Calculated properties

Task: estimate the PBE+D3(BJ) result for zirconium titanium tin selenide (ZrTiSn2Se8) (P2/m).
Answer: cell volume (12 atoms) 291.6 Å³

Task: estimate the r²SCAN result for RuIrGa2 intermetallic (P4/mmm).
Answer: unit-cell volume 54.42 Å³ and number of atoms in the cell 4

Q: What does r²SCAN give for Tl3LaO6 (P21/m)?
A: The unit cell volume is 287.8 Å³ and the number of atoms in the cell is 20.

Q: What does r²SCAN give for CeGaSbO6 (P312)?
A: The cell volume is 112.6 Å³ and the number of atoms in the cell is 9.

Q: What does r²SCAN give for rubidium calcium magnesium arsenide (Rb2CaMgAs2) (P-4m2)?
A: The unit cell volume (Z = 1) is 190.5 Å³ and the volume per atom is 31.74 Å³.

Q: What does MS2 give for Ti2PBi (P63/mmc)?
A: The cell volume V is 147.8 Å³ and the number of formula units Z is 2.

Task: estimate the MS2 result for CoNi3Si8 (C2/m).
Answer: volume of the conventional unit cell (24 atoms) 306.4 Å³ and volume per atom 12.77 Å³

Task: estimate the r²SCAN result for barium magnesium tantalum nitride (BaMgTaN3) (C2/c).
Answer: cell volume V 351.4 Å³ and number of atoms in the cell 24

Q: What does r²SCAN give for CrCo5Ga4 (P4/mmm)?
A: The conventional cell volume is 116.0 Å³, the number of atoms in the cell is 10 and the volume per atom is 11.60 Å³.

Task: estimate the SevenNet-0 (machine-learned potential) result for NiAs-type rhodium monotelluride.
Answer: unit cell volume 82.05 Å³ and number of atoms in the cell 4

Q: What does HSE06+D3 give for rock-salt lanthanum nitride (Fm-3m)?
A: The unit cell volume is 143.0 Å³ and the number of atoms in the cell is 8.

Task: estimate the HSE result for magnesium zinc oxide (MgZn5O6) (P-3m1).
Answer: cell volume V (12 atoms) 116.2 Å³